Computed values

BiIn3S4 (space group Cc) was studied in r2SCAN+rVV10 and r2SCAN (remark: signs depend on the cell's orientation), where its piezoelectric stress coefficient (e11) equals -0.33 C/m², its piezoelectric stress coefficient (e12) equals -0.05 C/m², its piezoelectric stress coefficient (e13) equals -0.34 C/m², its piezoelectric stress coefficient (e15) equals -0.09 C/m², its piezoelectric stress coefficient (e24) equals 0.45 C/m² and its piezoelectric stress coefficient (e26) equals -0.15 C/m².

Cu2CdSiS4 (space group Pmn21) was studied in DFT (r2SCAN) (remark: signs depend on the cell's orientation), where its piezoelectric stress coefficient (e15) equals -0.17 C/m², its piezoelectric stress coefficient (e24) equals -0.12 C/m², its piezoelectric stress coefficient (e31) equals -0.19 C/m², its piezoelectric stress coefficient (e32) equals -0.22 C/m² and its piezoelectric stress coefficient (e33) equals 0.36 C/m².

Within DFT (r2SCAN), Mg2SnSiP4 (space group I-4) (remark: signs depend on the cell's orientation) is found to have a piezoelectric stress coefficient (e14) of -0.15 C/m², a piezoelectric stress coefficient (e15) of 0.05 C/m², a piezoelectric stress coefficient (e31) of 0.00 C/m² and a piezoelectric stress coefficient (e36) of -0.19 C/m².

low-cristobalite aluminum phosphate was studied in DFT (r2SCAN) (remark: signs depend on the cell's orientation), where its piezoelectric stress coefficient (e14) equals -0.27 C/m², its piezoelectric stress coefficient (e25) equals -0.27 C/m² and its piezoelectric stress coefficient (e36) equals -0.11 C/m².